Calculated properties

L12 TiCo3 (Pm-3m), +1.5% biaxial strain in the (001) plane by r²SCAN (remark: doubtful) → density of states within about 0.2 eV of the Fermi energy 0.785 states/eV per atom, Fermi velocity averaged over the Fermi surface 2.855 10⁵ m/s, electron spin polarization in an energy window around EF -92.18 %, maximum local spin moment 1.454 Bohr magnetons, elastic strain energy 1.183 meV/atom, average of the two in-plane principal stresses (tension taken as positive) 1.098 GPa
FeRu₄In₅ (P4/mmm), 10 GPa by PBEsol+SOC → density of states within about 0.2 eV of the Fermi energy 1.087 states/eV per atom, maximum local spin moment 1.935 Bohr magnetons, maximum magnitude of the site-projected orbital moment 0.110 Bohr magnetons
CaPt₂ZnGe (P4/nmm), same cell size and shape as CaPt₂ZnSi by HSE → density of states within about 0.2 eV of the Fermi energy 0.367 states/eV per atom, C11 140.7 GPa, C12 79.77 GPa, C13 135.6 GPa, C33 202.7 GPa, C44 41.21 GPa
Fe2CoSn3 (Cmmm) by r²SCAN → density of states within about 0.2 eV of the Fermi energy 0.597 states/eV per atom, electron spin polarization in an energy window around EF -32.29 %, maximum local spin moment 2.707 Bohr magnetons
MgAgSn (P6₃/mmc) by GGA-PBEsol (remark: doubtful) → density of states within about 0.2 eV of the Fermi energy 0.429 states/eV per atom
Sn₃Se₄Te₂ (P3m1) by r²SCAN+D3(BJ) → density of states within about 0.2 eV of the Fermi energy 0.470 states/eV per atom
TiFe₂Al (P4/mmm), (100) plane strained biaxially by -0.75% by WC → density of states within about 0.2 eV of the Fermi energy 1.246 states/eV per atom, Fermi velocity averaged over the Fermi surface 1.931 10⁵ m/s, electron spin polarization in an energy window around EF -12.64 %, maximum local spin moment 0.092 Bohr magnetons
SiGe₄C (P3m1), uniaxially strained by +2.25% along [1-100], zero transverse strain by DFT-LDA → density of states within about 0.2 eV of the Fermi energy 0.072 states/eV per atom, elastic strain energy 4.649 meV/atom, axial stress under uniaxial loading (tensile positive) 3.638 GPa